DFT results

* TlAu(IO3)4 (C2): r²SCAN shifted to the HSE06 gap lowest photon energy with direct absorption coefficient α_dir ≥ 1 μm⁻¹ 3.37 eV, calculated absorption onset energy minus bandgap 0.21 eV, lowest photon energy with direct absorption coefficient α_dir ≥ 10 μm⁻¹ 3.85 eV, coefficient of direct absorption for 589 nm light 0.00 per μm, ideal solar cell efficiency η (thickness L = 0.5 μm, direct absorption) 1.7 %
* CsLiZnF6 (P312), on the lattice of CsLiHgF6: PET-MAD-S 1.6 (machine-learned potential) lowest zone-centre optic mode frequency (negative when imaginary) 48.91 1/cm
* FrRb4Au5 (P4/mmm): r2SCAN meta-GGA r²SCAN energy gap without spin-orbit interaction 0.66 eV
* KCO2N5 (P21/c): r2SCAN meta-GGA hull distance 636 meV/atom, crystal binding energy relative to isolated atoms 4.37 eV per atom, ρ 2.01 g/cm3
* NaEuBO3 (C2/m): r2SCAN meta-GGA magnetic moment per atom 1.17 μB/atom
* cubic LaAlO3: HSE06 hybrid DFT calculated smallest direct gap 5.02 eV, calculated band gap with SOC 4.85 eV; vs measured: LaAlO3 (amorphous): band gap 5.6 eV; LaAlO3 (perovskite, R-3c): band gap 5.6 eV
* C11H20Cl3GaN2 (P-1): r²SCAN+rVV10 density-of-states mass of conduction electrons 5.8 m_0, effective conduction band density of states (300 K) 3.5e+20 cm⁻³, CB1–CB2 separation 0.00 eV, m_h* 11 m_0, hole density-of-states effective mass 7.1 m_0, effective density of states for holes at T = 300 K 4.8e+20 cm⁻³
* ferroelectric LiTaO3 (R3c), N on O's site: r²SCAN with HSE06 band edges luminescence band width at 300 K for capture of an electron by the defect with charge 0 0.74 eV
* olivine NaYGeO4, p-type conduction: r²SCAN + SOC (S²σ/τ)_max at T = 300 K 11 ×10¹⁰ W/(m K² s), (S²σ/τ)_max at T = 600 K 18 ×10¹⁰ W/(m K² s), (S²σ/τ)_max at T = 900 K 21 ×10¹⁰ W/(m K² s)
* Sr3Mn2Cu2As4 (P-3m1): r2SCAN meta-GGA bulk elastic modulus 61 GPa
* KLiMgSe2 (I-4m2): HSE06 hybrid DFT atomic volume 25.2 Å³/atom
* Na2Ag3Zn (R-3m): r2SCAN meta-GGA absorption cross section per unit volume of a small sphere in water from 400 to 700 nm 27 μm²/μm³, absorption cross section per unit volume of a small sphere in water from 700 to 1350 nm 2.3 μm²/μm³
* GaSb3(PO4)6 (R3): r2SCAN meta-GGA atomic volume 12.9 Å³/atom
* CdTe1−xSex (x = 0.886) (F-43m), configurationally random alloy: r²SCAN+rVV10 energy of mixing 4.2 meV/atom, interaction parameter Ω 0.082 eV per shared site, ρ 5.63 g/cm3, unit-cell volume increase over the Vegard value -0.1 %
* LiF: GGA-PBE zone-center TO phonon frequency 266 1/cm; vs measured: zone-centre TO phonon 304 cm⁻¹ (far-infrared spectroscopy)
* chalcopyrite ZnSiSb2, p-type conduction: r²SCAN + SOC (remark: The undoped crystal's own electrons and holes change the coefficient by 10 μV/K or more up to 10¹⁹ per cm³ at 900 K, and the second set's often at heavier doping and lower temperature too. Those values hang on the gap, and on giving electrons and holes the same relaxation time. r2SCAN usually makes a gap too narrow. HSE06 gives these bands a gap of 1.02 eV) Seebeck coefficient α for a doping density of 1e+18/cm³ at 300 K 360 uV/K, Seebeck coefficient α for a doping density of 1e+19/cm³ at 300 K 190 uV/K, Seebeck coefficient α for a doping density of 1e+20/cm³ at 300 K 70 uV/K
* CuSbS (Pmn21): r2SCAN meta-GGA C44 36.8 GPa, C55 25.9 GPa, C66 16.7 GPa
* tetragonal BaTiO3 (P4mm), Ba hopping between interstitial positions, ion charge: 2, path: the easiest that leads in all three directions: r²SCAN on a learned potential's paths 3D migration barrier 1.23 eV
* LuTaSe4 (P2/c), -1% [010] uniaxial strain: HSE06 hybrid DFT lowest zone-centre optic mode frequency (negative when imaginary) 50.45 1/cm
* YNi2B2C (I4/mmm): revPBE+D3 enthalpy of formation -0.54 eV per atom
* Mg3Pt2Au (P4/mmm): PET-OMat-S (machine-learned potential) VRH shear modulus G 43.25 GPa, VRH-averaged elastic modulus E 114.4 GPa, single-crystal elastic constant C11 154.4 GPa, single-crystal elastic constant C12 75.01 GPa, single-crystal elastic constant C13 95.44 GPa, single-crystal elastic constant C33 129.3 GPa
* Al3B2P3As2 (R3m): MACE-MPA-0 (machine-learned potential) (remark: without LO-TO splitting) top zone-centre optical mode 554 1/cm
* Th3Al2C2 (I4/mmm): r2SCAN meta-GGA reflectance (λ = 450 nm) 47 %, reflectance (λ = 550 nm) 56 %, reflectance (λ = 633 nm) 57 %, reflectance (λ = 650 nm) 57 %
* Li4C3(1 1 0) (C2/m): r2SCAN meta-GGA E_surf 0.61 J m-2